Computed values

Compound; Space group; Method; Remark; Result
trigonal NaTl2AlBr6; P-3m1; r2SCAN+rVV10; -; "unit cell volume 313.3 Å³; number of formula units Z 1"
rhombohedral Sn2SSe; R-3m; PBEsol; -; "volume of the unit cell (hexagonal axes) 298.2 Å³; number of atoms in the cell 12; volume per atom 24.85 Å³"
tetragonal Al2ZrTi; P4mm; PBEsol; -; "unit cell volume 70.25 Å³; number of formula units Z 1"
orthorhombic Ba2Ag2In; Immm; OFR2; -; "unit cell volume 302.6 Å³; number of formula units Z 2; volume per atom 30.26 Å³"
orthorhombic Na2CdS2; Ibam; r2SCANh; -; cell volume V (Z = 4) 471.6 Å³
CoNiSi; F-43m; PBE; doubtful; unit-cell volume (Z = 4) 155.0 Å³
pyrite-type NiS2; Pa-3; r2SCAN; -; "conventional cell volume (12 atoms) 174.9 Å³; volume per atom 14.58 Å³"
LaPd6Al; I4/mmm; r2SCAN; -; "cell volume 529.9 Å³; number of atoms in the cell 32"
Hf2Zr2C3N; R3m; LDA; -; "volume of the unit cell (hexagonal axes) 289.9 Å³; number of formula units Z 3; volume per atom 12.08 Å³"
trigonal HfNbCGe; P-3m1; r2SCAN; -; "conventional cell volume (8 atoms) 120.3 Å³; volume per atom 15.04 Å³"
IrCu5; R32; r2SCAN+SOC; -; "cell volume V (hexagonal axes) 217.5 Å³; number of formula units Z 3"
InAlGa2As4; Amm2; LDA; -; "cell volume 376.1 Å³; number of formula units Z 2"
NiGa2S2Se2; C2; PBEsol; -; cell volume V (Z = 2) 293.9 Å³
ZrSiSe4; P-4m2; PBEsol; -; "cell volume V (6 atoms) 133.6 Å³; volume per atom 22.27 Å³"
Ta4VN5; P-6m2; PBEsol; -; "unit cell volume (Z = 1) 102.5 Å³; volume per atom 10.25 Å³"
tetragonal In4SbAs2P; P-42m; PET-OMat-S (machine-learned potential); -; "unit cell volume 244.0 Å³; number of atoms in the cell 8; volume per atom 30.50 Å³"
RuSi2; I4/mmm; PBE; -; "conventional cell volume 79.62 Å³; number of formula units Z 2"
monoclinic KYbW; C2/c; r2SCAN+rVV10; -; volume of the unit cell (48 atoms) 610.1 Å³
MnFeSiO4; Cmc21; r2SCAN+U; -; "cell volume 600.9 Å³; number of atoms in the cell 56"
orthorhombic RbCaBr2I; Pmma; PET-OMat-S+D3(BJ) (machine-learned potential); -; "volume of the unit cell 390.1 Å³; number of atoms in the cell 10; volume per atom 39.01 Å³"
trigonal TaWMo2P4; P3m1; PBEsol; -; "unit-cell volume 128.3 Å³; number of atoms in the cell 8; volume per atom 16.04 Å³"
Ca2Rh; I4/mmm; HSE06; -; volume of the unit cell (Z = 2) 163.8 Å³
monoclinic sodium pyrosilicate; C2; r2SCAN; -; "volume of the conventional unit cell (30 atoms) 438.3 Å³; volume per atom 14.61 Å³"
tetragonal Ba3NiScGeO4; P4/nmm; r2SCAN+rVV10; -; unit-cell volume (20 atoms) 368.8 Å³
tetragonal Ba4Mg3Al; P4/mmm; PET-OMAD-S (machine-learned potential); -; "cell volume 301.3 Å³; number of formula units Z 1; volume per atom 37.67 Å³"
K2SiO3; P21/c; LAK; -; "unit cell volume 1192 Å³; number of atoms in the cell 72"
TiN; P-6m2; r2SCAN; -; "unit cell volume 19.55 Å³; number of formula units Z 1"
MoSi2-type Zr2Pd; I4/mmm; r2SCAN; -; "volume of the unit cell (Z = 2) 120.1 Å³; volume per atom 20.02 Å³"
Hf2TiO5; P21/c; r2SCAN+U; -; "volume of the conventional unit cell 771.2 Å³; number of atoms in the cell 64; volume per atom 12.05 Å³"
tetragonal LaRhGa4Ge2; P4/mmm; r2SCAN; -; cell volume (8 atoms) 152.0 Å³
rhombohedral Eu3SnZnTe5; R3m; PBEsol; -; "unit cell volume (hexagonal axes, Z = 3) 913.6 Å³; volume per atom 30.45 Å³"
orthorhombic La2Pt3; Immm; r2SCAN; -; unit cell volume (10 atoms) 230.2 Å³